La3Ni8Zn in R3m by r2SCAN meta-GGA => ρ × λ (worst axis) 52.9 ×10⁻¹⁶ Ω m²
Cs6CaCl8 in R-3 by r2SCAN+rVV10 => distance to the convex hull 38 meV atom⁻¹, crystal binding energy relative to isolated atoms 3.58 eV atom⁻¹, density 3.38 g/cm^3
RbK2CuF6 in P21/c by r2SCAN meta-GGA => calculated band-gap energy 2.30 eV
SrYCuSe2S in Cmcm by r2SCAN meta-GGA => centroid of the occupied S 3p PDOS (E_VBM = 0) -3.44 eV
CaZrSb2 in R-3m by r2SCAN+rVV10 => V/N 27.9 A^3/atom
PbTiO3 in P2/c by r2SCAN meta-GGA => G 25.4 GPa, E 64.9 GPa, Poisson coefficient 0.28, density 5.90 g/cm^3, bulk modulus under hydrostatic loading 43.9 GPa, universal anisotropy factor AU 1.7; vs experiment: PbTiO3 (P4mm): Young's modulus 81 GPa (298 K), density 7.72 g/cm³ (ceramic), bulk modulus 81.56 GPa; PbTiO3 (tetragonal perovskite, P4mm): Poisson's ratio 0.2
double perovskite Ba2MgWO6 in Fm-3m by HSE06 hybrid DFT => calculated direct gap Eg^dir 4.39 eV, calculated SOC-corrected band gap 4.32 eV
BaCu2In in P6_3/mmc, (10-10) surface, thickness t = 11.7 Å by TASK (remark: doubtful) => DOS within ~0.2 eV of EF 0.468 states/eV per atom
HgZnSe2 in Pna21, Se on Hg's site, in the growth that favours it most by r2SCAN+rVV10 with HSE06 band edges => defect formation energy with EF halfway between the VBM and CBM 1.30 eV
CuInSiS4 in I-4, Mg-for-In substitution (MgIn), optimal growth conditions for forming the defect by r2SCAN with HSE06 band edges (remark: further charges may be stable) => defect formation energy with EF halfway between the VBM and CBM 0.25 eV
FeCo5 in Cmmm by DFT (PBEsol) => total magnetic moment per atom 1.74 μB/atom
SnSeS in P3m1, superlattice with a 3 + 3 repeat by HSE06+D3 => density 5.091 g/cm^3, mean distance to the closest neighbouring atom 2.623 Å, lattice parameter a 3.730 Å, lattice constant c 18.66 Å, average nearest-neighbor distance around Se (CN = 3) 2.675 Å, average nearest-neighbor distance around S (CN = 3) 2.581 Å
AgAuAl in P-6m2 by r2SCAN meta-GGA => Drude plasma frequency 6.91 eV, vF,rms 10.1 ×10⁵ m/s, bulk resistivity × electron mean free path 11.8 ×10⁻¹⁶ Ω m², lowest plasma frequency ωp 5.68 eV, maximum plasma energy ħω_p 7.44 eV, best-axis ρλ 10.7 ×10⁻¹⁶ Ω m²
SrCu2SiSe4 in I222 by r2SCAN meta-GGA => distance to the convex hull 45 meV atom⁻¹, crystal binding energy relative to isolated atoms 3.89 eV atom⁻¹, density 4.92 g/cm^3
Na5Pr4Ge4O16F in I-4 by r2SCAN meta-GGA (remark: signs depend on the cell's orientation) => d31 coefficient for second-harmonic generation -0.38 pm/V, d14 coefficient for second-harmonic generation 0.04 pm/V
BiSb2As in R3m by r2SCAN+rVV10 => reflectance (λ = 450 nm) 65 %, reflectance (λ = 550 nm) 60 %, reflectance (λ = 633 nm) 55 %, reflectance (λ = 650 nm) 55 %
MgHf2C in P6_3/mmc by r2SCAN meta-GGA => electronic density of states N(EF) with SO coupling 0.55 per eV per atom, cohesive energy with SOC 5.88 eV atom⁻¹
CdGa2GeAs4 in I-42m, using the CdGa2SnAs4 cell parameters by r2SCAN meta-GGA => lowest optical phonon frequency at Γ (imaginary shown as negative) 66.05 cm^-1
SrSeO3 in P2_1/m, Ba-for-Sr substitution (BaSr), optimal growth conditions for forming the defect by r2SCAN with HSE06 band edges (remark: further charges may be stable) => defect formation energy with EF halfway between the VBM and CBM 0.29 eV
Sc3RhAl3Ge2 in P-62m by r2SCAN meta-GGA => reflectance (λ = 450 nm) 50 %, reflectance (λ = 550 nm) 48 %, reflectance (λ = 633 nm) 49 %, reflectance (λ = 650 nm) 49 %
Zr9In2Sn in P4/mmm by r2SCAN meta-GGA (remark: metallic, and in good metals electrons carry most of the heat) => Pugh ratio (K/G) 1.95, vl 4.86 km/s, transverse speed of sound 2.68 km/s, average sound speed v_avg 2.98 km/s, TD 316 K, κL,min 0.72 W m-1 K-1
C10H8N2S in P-1, at 4.5 GPa by DFT-LDA => reciprocal of the direction-averaged inverse hole effective mass 2.631 m_0
Ca3Rh3Ge8 in C2/m by r2SCAN meta-GGA => ε″ (interband, 3 eV) 14, ε″ (interband, 5 eV) 9.0
Ba4Ir2AlGa in Pm by HSE12s => calculated band-gap energy 0.00 eV